compound & space group & case & functional & remark & result \\
\hline
tetragonal Cu2ZnGeS4(001) contacted by cubic LaTe(100) & - & - & r2SCAN+rVV10 with HSE06 band edges & this method failed a lab check: a barrier's change between two metals on one substrate & electron barrier height 0.710 eV; hole barrier height 0.952 eV \\
GaCaO2Br & C2/m & - & r2SCAN shifted to the HSE06 gap & - & photon energy at which the direct absorption coefficient reaches 1 μm⁻¹ 5.13 eV; calculated offset of the absorption onset above the band gap 0.30 eV; photon energy at which the direct absorption coefficient reaches 10 μm⁻¹ 5.81 eV; direct absorption coefficient at 589 nm 0.00 per μm; η_max of an ideal 0.5 μm thick solar cell (direct transitions only) 0.0 % \\
La3RuSn & Pm & 119Sn Mössbauer spectrum & r2SCAN & - & average isomer shift relative to CaSnO3 or SnO2 1.88 mm/s \\
USSe & Pnma & +1.5% uniaxial strain along [100], other dimensions held & rVV10 & - & DOS near E_F (about ±0.4 eV) 1.399 states/eV per atom; spin polarisation of the electronic states near the Fermi level 97.04 %; highest spin magnetic moment among all atomic sites 1.927 μ_B \\
Sn0.62In0.24Ga0.08Si0.06O1.84 glass & - & - & r2SCAN with HSE06's shift & a learned potential made the glass & n(633 nm) 2.023 \\
maricite sodium iron phosphate & - & - & r2SCAN+U and HSE06 & - & wavenumber ν̃ of the most intense IR line 1034 cm-1; IR intensity of the most intense mode 942 km/mol; total infrared intensity 4344 km/mol; highest polar LO phonon frequency 1150 cm-1 \\
Ag4AuAl & Cmmm & - & r2SCAN & - & real part of the dielectric function at 633 nm -17; ε_2 at 633 nm 6.1 \\
PtS2 & R-3m & P on S's site, in the growth that favours it most & r2SCAN+rVV10 with HSE06 band edges & - & formation energy with the Fermi level at midgap 1.63 eV \\
PdRaCl5 & Immm & - & r2SCAN+rVV10 & - & calculated E_gap 0.21 eV \\
NiScTeO6 & P42nm & - & HSE06 & - & largest sphere-integrated Ni moment magnitude 0.96 μ_B \\
ScAuSe2 & P3m1 & - & PBEsol+U & - & softest optical mode frequency at q = 0 (negative if unstable) 29.57 cm-1 \\
Ba3GeO5 & R3m & - & r2SCAN & - & density of states effective mass for electrons 0.43 m0; conduction band effective density of states N_c at 300 K 7.1e+18 cm^-3; gap to the next-higher conduction band 1.06 eV; valence-band hole effective mass 6.5 m0; hole DOS effective mass 9.5 m0; valence band effective density of states N_v at 300 K 7.3e+20 cm^-3 \\
AlGa4Ag3Ca2 & P-4m2 & - & r2SCAN & - & interband part of Im ε(ω) at a photon energy of 0.5 eV 84; interband part of Im ε(ω) at a photon energy of 0.75 eV 48; interband part of Im ε(ω) at a photon energy of 1 eV 23; interband part of Im ε(ω) at a photon energy of 1.25 eV 15; interband part of Im ε(ω) at a photon energy of 1.5 eV 13; interband part of Im ε(ω) at a photon energy of 2 eV 9.5 \\
α-lead orthovanadate & C2 & - & r2SCAN & - & heat capacity per unit mass at constant volume and 298 K 0.301 J/(g K) \\
Mo(110) on ZrO2(100) (polar orthorhombic hafnia structure) & - & - & r2SCAN+rVV10 & this method failed a lab check: a work of adhesion's change between two substrates & reversible work per unit area to separate the interface into two free surfaces 2.21 J/m2; work of adhesion (lesser of the work of separation and twice the metal surface energy) 2.21 J/m2; equilibrium wetting angle θ_eq 110 ° \\
K3CeSn2Se6 & C2/m & - & r2SCAN+rVV10 & - & calculated E_gap 0.00 eV \\
SnPd2Li & Fm-3m & - & r2SCAN & - & heat of formation -0.64 eV/atom \\
Al2O3 & - & neutral O vacancy (on the site with bonds of Al 1.80, Al 1.94, Al 2.00, Al 2.00 Å), θ-phase, charge 0 & HSE06 & this method missed its lab check & formation energy referenced to half an isolated O2 molecule 6.97 eV \\
In2ScCu3O6 & C2/m & - & PBEsol & doubtful: it relaxed to a cell whose proportions differ from the given one's by over 8% & K_0 137 GPa \\
InZnPS & R3m & missing sulfur atom (v_{S}) & r2SCAN with HSE06 band edges & further charges may be stable & zero-phonon line (ZPL) for electron capture at q = +2 0.95 eV; relaxation energy for electron capture in charge state +2 0.82 eV; avg. phonon energy (e⁻ capture at q = +2) 12 meV; Huang–Rhys factor (lower bound) for electron capture in the +2 charge state 67.9; classical energy barrier to non-radiative electron capture by the defect in charge state +2 0.00 eV \\
Cu3OF5 & P-1 & - & r2SCAN & - & shear modulus μ 36.2 GPa; Young modulus 95.4 GPa; Poisson's coefficient ν 0.32; ρ 5.08 g cm⁻³; incompressibility K 79.8 GPa; Ranganathan–Ostoja-Starzewski anisotropy index 1.6 \\
Zr5C3N2 & I4/mmm & spin-orbit: if heavy & r2SCAN & - & r2SCAN square-wire resistivity ρ (w = 8 nm, T = 300 K, any SOC correction included) 30.5 μΩ cm \\
Zr2MnN3 & Immm & - & r2SCAN + SOC & - & MAE/V 0.41 MJ/m³; magnetocrystalline anisotropy (MCA) 0.17 meV per magnetic atom \\
AlGa2Ru3 & Cmmm & - & r2SCAN & - & mean atoms-in-molecules (AIM) basin volume for Ru 17.9 Å³; mean atoms-in-molecules (AIM) basin volume for Ga 10.8 Å³; mean atoms-in-molecules (AIM) basin volume for Al 5.0 Å³ \\
UNb3O10 & Fddd & - & r2SCAN+U & - & uranium 6d occupation number per atom 1.5; uranium 6d band centre (filled states only, valence band top at zero) -4.16 eV; uranium 5f occupation number per atom 2.7; uranium 5f band centre (filled states only, valence band top at zero) -1.74 eV; niobium 4d occupation number per atom 2.4; niobium 4d band centre (filled states only, valence band top at zero) -5.17 eV \\
MnGeO & P1 & - & r2SCAN & - & average net Bader charge per Mn atom 1.31 e; average net Bader charge per Ge atom 0.01 e; average net Bader charge per O atom -1.32 e \\
TiZrSbP & P63mc & - & r2SCAN & - & volume per atom 19.6 Å³ per atom \\
γ-titanium aluminide & P4/mmm & +0.75% uniaxial strain along [110] & MACE-MPA-0 (machine-learned potential) & without LO-TO splitting & ω_max(Γ) 274 cm-1 \\
TiO2(110) [P42/mnm] covered by rhombohedral RbTmO2(0001) & - & - & r2SCAN+rVV10 & - & work per unit area to separate the interface into two free surfaces 0.547 J/m2; shortest film–substrate distance 3.05 angstrom; dipole-induced potential shift at the interface -3.80 eV \\
ZnBaH4 & I41/amd & - & r2SCAN & - & m_e* (∥ ab) 0.37 m0; c-axis electron effective mass 0.77 m0 \\
Ga2BaSi2O8 & C2/c & aluminum at the silicon position (Al_{Si}), site 8f at 0.14 0.07 0.9 & r2SCAN with HSE06 band edges & further charges may be stable & zero-phonon line (ZPL) for electron capture at q = 0 4.70 eV; relaxation energy for electron capture in charge state 0 1.73 eV; avg. phonon energy (e⁻ capture at q = 0) 57 meV; emission peak energy for radiative electron capture in charge state 0 2.97 eV; emission linewidth at 300 K for electron capture by the 0 charge state 0.83 eV \\
U2H2IBr3 & P3m1 & - & HSE06 & - & calculated E_gap 2.24 eV \\